Calculated properties

Within DFT-HSE06, B<sub>8</sub>P<sub>2</sub>As<sub>2</sub>Bi<sub>3</sub>Sb (#6) is found to have a unit cell volume of 255.2 Å³ and a number of atoms in the cell of 16.
Al<sub>5</sub>RuY<sub>3</sub> (#189) was studied in DFT-r2SCAN, where its unit cell volume equals 184.7 Å³ and its number of atoms in the cell equals 9.
caesium magnesium bromide (#194) was studied in DFT-PBEsol, where its volume of the conventional unit cell (Z = 2) equals 319.3 Å³.
CsAtF (#139) was studied in r²SCAN+rVV10, where its unit cell volume (Z = 4) equals 414.8 Å³ and its volume per atom equals 34.57 Å³.
Within r²SCAN+U, TlPbCuSiO4 (P21) is found to have a unit cell volume (Z = 4) of 528.6 Å³.
Within DFT-r2SCAN, Sr<sub>3</sub>Ge<sub>2</sub>Sb<sub>4</sub> (#14) is found to have a volume of the unit cell (36 atoms) of 1195 Å³ and a volume per atom of 33.19 Å³.
VLi<sub>2</sub>O<sub>3</sub> (#12) was studied in r²SCAN+U, where its cell volume V (Z = 4) equals 204.7 Å³.
Within PET-MAD-S 1.6 (machine-learned potential), Rh2Pd (I4/mmm) is found to have a unit-cell volume (6 atoms) of 85.00 Å³.